Computed values

- CoAg4Cu3 in P3m1, biaxially strained by -1.5% in the (10-10) plane: PBEsol+DMFT max. long-lived d moment (PM state) 1.611 Bohr magnetons, max. instantaneous d moment 1.841 Bohr magnetons
- Hf4MnNiP2 in Pm: DFT-r2SCAN g(E_F) 0.41 per eV per atom
- I4/mmm MoSi2(110) on P-4m2 AlInP2(100) [zincblende (110)]: r2SCAN+rVV10 shortest interfacial contact distance 2.27 Å, interface dipole potential step ΔV -0.606 eV
- Y3SbAs2 in Immm: r2SCAN+rVV10 resistivity × MFP, worst axis 87.3 ×10⁻¹⁶ Ω m²
- (11-20)-oriented CaCu2S2 surface in P-3m1, 15.4 Å slab: r2SCAN+D4 surface ionization energy 4.00 eV
- Sc2O2(SeO3) in P21/c: DFT-r2SCAN electronic contribution to the dielectric constant from r2SCAN 3.75
- BaMg(CO3)2 in R-3, aluminum-for-magnesium substitution (Al(Mg)), at the defect's most favorable μ limit: r2SCAN with HSE06 band edges (remark: further charges may be stable) energy of formation for net charge +1 with the electron chemical potential at the VBM -2.63 eV
- SrCaPt2Ga in Imm2, biaxially strained by -1.5% in the (010) plane: HSEsol atomic volume 21.5 Å³/atom